Computed values

- rhombohedral LaSbSc<sub>2</sub>O<sub>6</sub> (No. 155): PBEsol volume of the unit cell (hexagonal axes, 30 atoms) 386.1 Å³, volume per atom 12.87 Å³
- orthorhombic YAl<sub>4</sub>N<sub>5</sub> (No. 71): PBE unit cell volume (20 atoms) 198.3 Å³